DFT results

In2SeS2 (space group I41md, no. 109)
functional: r²SCAN+rVV10
unit cell volume: 603.2 Å³
number of atoms in the cell: 20

BiTaF8 (space group Cmmm, no. 65)
functional: PET-MAD-S 1.6+D3(BJ) (machine-learned potential)
unit cell volume: 263.9 Å³
number of atoms in the cell: 20